1. Lu1 O4 Y1 (Cm), start: r²SCAN: G₀W₀@r²SCAN minimum direct band gap E$_g$ (G0W0 on r2SCAN) 6.64 eV, G₀W₀/r²SCAN gap difference E$_g$(direct) − E$_g$(fundamental) 0.28 eV